When AlAuClP (space group R3m, #160) is calculated with PBE+D3(BJ), the cell volume (hexagonal axes, 12 atoms) is 231.3 Å³.
When BaLaFeSnO6 (space group Pc) is calculated with HSE (remark: not the ground state), the unit cell volume (20 atoms) is 262.7 Å³.
We ran r²SCAN on AsCaEu (space group I4/mmm, #139) and found that its volume of the conventional unit cell is 340.0 Å³, its number of atoms in the cell is 12 and its volume per atom is 28.33 Å³.
When MgScZn (space group P6̄2m, #189) is calculated with GGA-PBEsol, the volume of the conventional unit cell (9 atoms) is 173.7 Å³.